DFT results

CrMnZn2 (space group Pm, monoclinic); r2SCAN; convex hull distance ΔE_hull 69 meV/atom; E_coh 2.44 eV atom⁻¹; density of states at the Fermi energy 0.40 per eV per atom; Sommerfeld parameter γ from the bare DOS at EF 3.72 mJ/(mol K²); crystal density 7.00 g/cc
ordered Ba1.5Sr0.5Ga (space group Pmc2_1, orthorhombic); r2SCAN; convex hull distance ΔE_hull 41 meV/atom; E_coh 2.57 eV atom⁻¹; density of states at the Fermi energy 0.97 per eV per atom; Sommerfeld parameter γ from the bare DOS at EF 6.87 mJ/(mol K²); crystal density 4.47 g/cc
NbPd4Pt4 (space group I4/mmm, tetragonal); r2SCAN; convex hull distance ΔE_hull 0.0 meV/atom; E_coh 5.44 eV atom⁻¹; density of states at the Fermi energy 0.95 per eV per atom; Sommerfeld parameter γ from the bare DOS at EF 20.16 mJ/(mol K²); crystal density 15.7 g/cc; ΔEf with SOC -0.362 eV atom⁻¹
Sc3FeRu2 (space group P4/mmm, tetragonal); r2SCAN; convex hull distance ΔE_hull 90 meV/atom; E_coh 5.27 eV atom⁻¹; density of states at the Fermi energy 0.60 per eV per atom; Sommerfeld parameter γ from the bare DOS at EF 8.52 mJ/(mol K²); crystal density 6.54 g/cc
V4InGeN2 (space group P-6m2, hexagonal); r2SCAN; convex hull distance ΔE_hull 82 meV/atom; E_coh 5.08 eV atom⁻¹; density of states at the Fermi energy 0.47 per eV per atom; Sommerfeld parameter γ from the bare DOS at EF 8.88 mJ/(mol K²); crystal density 6.84 g/cc
BaRh2SnSb (space group P4/nmm); r2SCAN; convex hull distance ΔE_hull 29 meV/atom; E_coh 4.46 eV atom⁻¹; density of states at the Fermi energy 0.75 per eV per atom; Sommerfeld parameter γ from the bare DOS at EF 8.90 mJ/(mol K²); crystal density 8.35 g/cc; ΔEf with SOC -0.715 eV atom⁻¹
SrRhV2O8 (space group P-3m1, trigonal); r2SCAN; convex hull distance ΔE_hull 92 meV/atom; E_coh 5.54 eV atom⁻¹; density of states at the Fermi energy 0.36 per eV per atom; Sommerfeld parameter γ from the bare DOS at EF 10.1 mJ/(mol K²); crystal density 3.98 g/cc
Ni5Cu (space group P4/mmm, tetragonal); r2SCAN; convex hull distance ΔE_hull 24 meV/atom; E_coh 4.50 eV atom⁻¹; density of states at the Fermi energy 1.13 per eV per atom; Sommerfeld parameter γ from the bare DOS at EF 15.90 mJ/(mol K²); crystal density 9.28 g/cc
La4SbNSe2 (space group Cmcm); r2SCAN+rVV10; convex hull distance ΔE_hull 80 meV/atom; E_coh 5.60 eV atom⁻¹; density of states at the Fermi energy 0.56 per eV per atom; Sommerfeld parameter γ from the bare DOS at EF 10.64 mJ/(mol K²); crystal density 6.15 g/cc; ΔEf with SOC -1.863 eV atom⁻¹
Cu2FeV3(PO4)6 (space group P1, triclinic); r2SCAN+U; convex hull distance ΔE_hull 28 meV/atom; density of states at the Fermi energy 0.26 per eV per atom; Sommerfeld parameter γ from the bare DOS at EF 22.0 mJ/(mol K²); crystal density 3.50 g/cc
CoAl2 (space group Fddd, orthorhombic); r2SCAN; convex hull distance ΔE_hull 95 meV/atom; E_coh 4.31 eV atom⁻¹; density of states at the Fermi energy 0.50 per eV per atom; Sommerfeld parameter γ from the bare DOS at EF 3.57 mJ/(mol K²); crystal density 4.62 g/cc
ordered Sr0.5Ca0.5B6 (space group P4/mmm, tetragonal); r2SCAN; convex hull distance ΔE_hull 0.0 meV/atom; E_coh 6.09 eV atom⁻¹; density of states at the Fermi energy 0.012 per eV per atom; Sommerfeld parameter γ from the bare DOS at EF 0.21 mJ/(mol K²); crystal density 2.96 g/cc
NbCoZn (space group P-62m, hexagonal); r2SCAN; convex hull distance ΔE_hull 106 meV/atom; E_coh 4.29 eV atom⁻¹; density of states at the Fermi energy 0.42 per eV per atom; Sommerfeld parameter γ from the bare DOS at EF 3.00 mJ/(mol K²); crystal density 8.65 g/cc
SrPd6Si4 (space group P-6m2, hexagonal); r2SCAN; convex hull distance ΔE_hull 5 meV/atom; E_coh 4.81 eV atom⁻¹; density of states at the Fermi energy 0.33 per eV per atom; Sommerfeld parameter γ from the bare DOS at EF 8.7 mJ/(mol K²); crystal density 8.05 g/cc
La2Pt3 (space group Cmce, orthorhombic); r2SCAN; convex hull distance ΔE_hull 40 meV/atom; E_coh 6.15 eV atom⁻¹; density of states at the Fermi energy 0.45 per eV per atom; Sommerfeld parameter γ from the bare DOS at EF 5.25 mJ/(mol K²); crystal density 12.63 g/cc; ΔEf with SOC -1.145 eV atom⁻¹
CuZn2 (space group Cmcm, orthorhombic); r2SCAN; convex hull distance ΔE_hull 34 meV/atom; E_coh 2.36 eV atom⁻¹; density of states at the Fermi energy 0.24 per eV per atom; Sommerfeld parameter γ from the bare DOS at EF 1.71 mJ/(mol K²); crystal density 8.27 g/cc [experiment: CuZn2 (danbaite, cubic): density 7.36 g/cm³ (calculated from cell, X-ray)]